Crystal & Space group & System & Functional & Remark & Result \\
\hline
SiO2 & C2221 & interstitial Cu & r²SCAN with HSE06 band edges & - & zero-phonon line for hole capture in charge state 0 5.38 eV; E$_{rel}$ (h⁺ capture at q = 0) 1.62 eV; photoluminescence peak energy for radiative recombination of a valence-band hole with the defect in charge state 0 3.76 eV; photoluminescence linewidth at 300 K for recombination of a valence-band hole with the defect in charge state 0 0.76 eV \\
CuSi$_2$P$_3$ & Cc & vanadium atom occupying a copper lattice site & r²SCAN with HSE06 band edges & - & zero-phonon line for hole capture in charge state 0 0.77 eV; E$_{rel}$ (h⁺ capture at q = 0) 0.08 eV; photoluminescence peak energy for radiative recombination of a valence-band hole with the defect in charge state 0 0.69 eV; photoluminescence linewidth at 300 K for recombination of a valence-band hole with the defect in charge state 0 0.15 eV \\
α-Al2O3 & R-3c & Gd on Al's site & r²SCAN with HSE06 band edges & - & ZPL of the conduction-band-to-defect transition (initial charge state +1) 6.82 eV; Franck–Condon shift for electron capture at charge +1 1.60 eV; average phonon energy for electron capture in charge state +1 84 meV; lower bound on the electron–phonon coupling strength (Huang–Rhys S) for electron capture at defect charge +1 19.1; classical barrier for electron capture by multiphonon emission at a center of charge +1 4.24 eV; PL peak position for radiative electron capture by the +1 charge state 5.22 eV \\
orthorhombic ZnSiN2 & Pna21 & Zn on Si's site & r²SCAN with HSE06 band edges & further charges may be stable & ZPL of the conduction-band-to-defect transition (initial charge state -1) 2.83 eV; Franck–Condon shift for electron capture at charge -1 0.36 eV; average phonon energy for electron capture in charge state -1 80 meV; lower bound on the electron–phonon coupling strength (Huang–Rhys S) for electron capture at defect charge -1 4.5; classical barrier for electron capture by multiphonon emission at a center of charge -1 4.31 eV; PL peak position for radiative electron capture by the -1 charge state 2.48 eV \\
beta-silver vanadium trioxide & Cm, monoclinic & silver-site thulium, site 2a at 0.3 0 0.91 & r²SCAN with HSE06 band edges & further charges may be stable & zero-phonon line for hole capture in charge state +1 1.95 eV; E$_{rel}$ (h⁺ capture at q = +1) 0.31 eV; mean phonon energy ħω for hole capture at q = +1 75 meV; lower limit on the Huang–Rhys factor for hole capture by a center of charge +1 4.1; classical hole capture barrier from the configuration coordinate diagram (initial charge +1) 2.22 eV; photoluminescence peak energy for radiative recombination of a valence-band hole with the defect in charge state +1 1.65 eV \\
ScWN3 & R3c & interstitial W & r²SCAN with HSE06 band edges & further charges may be stable & zero-phonon line for hole capture in charge state +4 1.62 eV; E$_{rel}$ (h⁺ capture at q = +4) 0.56 eV; mean phonon energy ħω for hole capture at q = +4 58 meV; lower limit on the Huang–Rhys factor for hole capture by a center of charge +4 9.8; photoluminescence peak energy for radiative recombination of a valence-band hole with the defect in charge state +4 1.05 eV \\
SrMoO$_4$ & P2$_1$/c & chlorine atom occupying an oxygen lattice site (Cl$_{O}$), site 4e at 0.34 0.6 0.01 & r²SCAN with HSE06 band edges & further charges may be stable & zero-phonon line for hole capture in charge state 0 3.95 eV; E$_{rel}$ (h⁺ capture at q = 0) 1.01 eV; mean phonon energy ħω for hole capture at q = 0 74 meV; lower limit on the Huang–Rhys factor for hole capture by a center of charge 0 13.8; classical hole capture barrier from the configuration coordinate diagram (initial charge 0) 2.12 eV; photoluminescence peak energy for radiative recombination of a valence-band hole with the defect in charge state 0 2.93 eV \\
Zr5Ti7O24 & Pc & Zr vacancy, site 2a at 0.78 0.25 0.72 & r²SCAN with HSE06 band edges & - & ZPL of the conduction-band-to-defect transition (initial charge state -2) 2.77 eV; classical barrier for electron capture by multiphonon emission at a center of charge -2 0.02 eV \\
Si$_2$(CN$_2$)N$_2$ & Aea2 & indium atom occupying a carbon lattice site (In$_{C}$) & r²SCAN with HSE06 band edges & further charges may be stable & ZPL of the conduction-band-to-defect transition (initial charge state 0) 3.44 eV; average phonon energy for electron capture in charge state 0 72 meV; PL peak position for radiative electron capture by the 0 charge state 2.63 eV; full width at half maximum of the emission band at 300 K for electron capture at charge 0 0.60 eV \\
Mg$_2$SnSiP$_4$ & I$\bar{4}$ & nickel atom occupying a tin lattice site (Ni$_{Sn}$) & r²SCAN with HSE06 band edges & - & ZPL of the conduction-band-to-defect transition (initial charge state 0) 1.50 eV; Franck–Condon shift for electron capture at charge 0 0.21 eV; average phonon energy for electron capture in charge state 0 37 meV; lower bound on the electron–phonon coupling strength (Huang–Rhys S) for electron capture at defect charge 0 5.8; classical barrier for electron capture by multiphonon emission at a center of charge 0 1.92 eV; PL peak position for radiative electron capture by the 0 charge state 1.28 eV \\
Cs2LiScCl6 & R-3m & Li on Sc's site, site 3a at 0 0 0 & r²SCAN+rVV10 with HSE06 band edges & further charges may be stable & ZPL of the conduction-band-to-defect transition (initial charge state -1) 3.06 eV; Franck–Condon shift for electron capture at charge -1 1.66 eV; average phonon energy for electron capture in charge state -1 30 meV; lower bound on the electron–phonon coupling strength (Huang–Rhys S) for electron capture at defect charge -1 54.9; classical barrier for electron capture by multiphonon emission at a center of charge -1 0.30 eV; PL peak position for radiative electron capture by the -1 charge state 1.40 eV \\
monoclinic ZrO$_2$ & - & fluorine atom occupying an oxygen lattice site (F$_{O}$), site 4e at 0.43 0.17 0.66 & DD-RSH-CAM & further charges may be stable & zero-phonon line for hole capture in charge state 0 5.82 eV; E$_{rel}$ (h⁺ capture at q = 0) 0.93 eV; mean phonon energy ħω for hole capture at q = 0 71 meV; lower limit on the Huang–Rhys factor for hole capture by a center of charge 0 13.1; classical hole capture barrier from the configuration coordinate diagram (initial charge 0) 6.44 eV; photoluminescence peak energy for radiative recombination of a valence-band hole with the defect in charge state 0 4.89 eV \\
CaAl2O4 & P21/c & Ca on Al's site, site 4e at 0.3 0.1 0.89 & r²SCAN with HSE06 band edges & - & ZPL of the conduction-band-to-defect transition (initial charge state 0) 4.61 eV; average phonon energy for electron capture in charge state 0 60 meV; lower bound on the electron–phonon coupling strength (Huang–Rhys S) for electron capture at defect charge 0 26.3; classical barrier for electron capture by multiphonon emission at a center of charge 0 1.46 eV; PL peak position for radiative electron capture by the 0 charge state 3.03 eV \\
alpha-GeTe & - & aluminum atom occupying a germanium lattice site (Al$_{Ge}$) & r²SCAN+rVV10 with HSE06 band edges & - & zero-phonon line for hole capture in charge state -1 0.38 eV; E$_{rel}$ (h⁺ capture at q = -1) 0.10 eV; mean phonon energy ħω for hole capture at q = -1 16 meV; lower limit on the Huang–Rhys factor for hole capture by a center of charge -1 6.1; classical hole capture barrier from the configuration coordinate diagram (initial charge -1) 0.20 eV; photoluminescence peak energy for radiative recombination of a valence-band hole with the defect in charge state -1 0.28 eV \\
ordered AlSb$_{0.5}$As$_{0.5}$ & P$\bar{4}$m2 & antimony on the aluminum site (Sb$_{Al}$) & r²SCAN+rVV10 with HSE06 band edges & - & zero-phonon line for hole capture in charge state 0 0.89 eV; E$_{rel}$ (h⁺ capture at q = 0) 0.18 eV; mean phonon energy ħω for hole capture at q = 0 25 meV; lower limit on the Huang–Rhys factor for hole capture by a center of charge 0 7.1; classical hole capture barrier from the configuration coordinate diagram (initial charge 0) 0.72 eV; photoluminescence peak energy for radiative recombination of a valence-band hole with the defect in charge state 0 0.71 eV \\
GeSiS$_3$ & P2$_1$/c & fluorine atom occupying a sulfur lattice site (F$_{S}$), site 4e at 0.05 0.66 0.9 & r²SCAN+rVV10 with HSE06 band edges & further charges may be stable & zero-phonon line for hole capture in charge state -1 1.91 eV; E$_{rel}$ (h⁺ capture at q = -1) 1.18 eV; mean phonon energy ħω for hole capture at q = -1 24 meV; classical hole capture barrier from the configuration coordinate diagram (initial charge -1) 0.11 eV; photoluminescence peak energy for radiative recombination of a valence-band hole with the defect in charge state -1 0.73 eV; photoluminescence linewidth at 300 K for recombination of a valence-band hole with the defect in charge state -1 0.60 eV \\
Mg$_3$MoN$_4$ & Pmn2$_1$ & hydrogen at an interstitial site (H$_{i}$) & r²SCAN with HSE06 band edges & - & zero-phonon line for hole capture in charge state -1 2.69 eV; E$_{rel}$ (h⁺ capture at q = -1) 1.32 eV; photoluminescence peak energy for radiative recombination of a valence-band hole with the defect in charge state -1 1.37 eV; photoluminescence linewidth at 300 K for recombination of a valence-band hole with the defect in charge state -1 0.67 eV \\
double perovskite La$_2$ZnTiO$_6$ & - & vacant zinc site (Vac$_{Zn}$) & r²SCAN with HSE06 band edges & further charges may be stable & ZPL of the conduction-band-to-defect transition (initial charge state +2) 3.72 eV \\
RuAl$_2$ & Fddd & carbon atom occupying an aluminum lattice site (C$_{Al}$) & r²SCAN with HSE06 band edges & further charges may be stable & zero-phonon line for hole capture in charge state -2 0.37 eV; E$_{rel}$ (h⁺ capture at q = -2) 0.12 eV; photoluminescence peak energy for radiative recombination of a valence-band hole with the defect in charge state -2 0.25 eV; photoluminescence linewidth at 300 K for recombination of a valence-band hole with the defect in charge state -2 0.19 eV \\
Sr$_5$Mo$_2$N$_7$ & P$\bar{1}$ & silicon atom occupying a nitrogen lattice site (Si$_{N}$), site 2i at 0.03 0.55 0.82 & r²SCAN with HSE06 band edges & - & ZPL of the conduction-band-to-defect transition (initial charge state 0) 1.24 eV; Franck–Condon shift for electron capture at charge 0 0.39 eV; average phonon energy for electron capture in charge state 0 65 meV; lower bound on the electron–phonon coupling strength (Huang–Rhys S) for electron capture at defect charge 0 5.9; classical barrier for electron capture by multiphonon emission at a center of charge 0 0.47 eV; PL peak position for radiative electron capture by the 0 charge state 0.85 eV \\
diamond-cubic Ge & Fd-3m & Ni on Ge's site & r²SCAN with HSE06 band edges & further charges may be stable & ZPL of the conduction-band-to-defect transition (initial charge state 0) 0.50 eV; Franck–Condon shift for electron capture at charge 0 0.14 eV; average phonon energy for electron capture in charge state 0 22 meV; lower bound on the electron–phonon coupling strength (Huang–Rhys S) for electron capture at defect charge 0 6.4; classical barrier for electron capture by multiphonon emission at a center of charge 0 0.22 eV; PL peak position for radiative electron capture by the 0 charge state 0.36 eV \\
β-Ge3N4 & P63/m & O on N's site, site 2c at 1/3 2/3 0.25 & r²SCAN with HSE06 band edges & - & zero-phonon line for hole capture in charge state -1 2.45 eV; E$_{rel}$ (h⁺ capture at q = -1) 0.88 eV; mean phonon energy ħω for hole capture at q = -1 54 meV; lower limit on the Huang–Rhys factor for hole capture by a center of charge -1 16.2; classical hole capture barrier from the configuration coordinate diagram (initial charge -1) 0.70 eV; photoluminescence peak energy for radiative recombination of a valence-band hole with the defect in charge state -1 1.57 eV \\
Si2ON2 & Cmc21 & B on N's site & HSE06 & further charges may be stable & ZPL of the conduction-band-to-defect transition (initial charge state 0) 3.40 eV; Franck–Condon shift for electron capture at charge 0 0.96 eV; average phonon energy for electron capture in charge state 0 95 meV; lower bound on the electron–phonon coupling strength (Huang–Rhys S) for electron capture at defect charge 0 10.1; classical barrier for electron capture by multiphonon emission at a center of charge 0 1.55 eV; PL peak position for radiative electron capture by the 0 charge state 2.44 eV \\
delafossite AgScO2 & R-3m & Sc vacancy & r²SCAN with HSE06 band edges & further charges may be stable & ZPL of the conduction-band-to-defect transition (initial charge state -2) 2.56 eV; Franck–Condon shift for electron capture at charge -2 0.54 eV; average phonon energy for electron capture in charge state -2 53 meV; lower bound on the electron–phonon coupling strength (Huang–Rhys S) for electron capture at defect charge -2 10.1; classical barrier for electron capture by multiphonon emission at a center of charge -2 1.89 eV; PL peak position for radiative electron capture by the -2 charge state 2.02 eV \\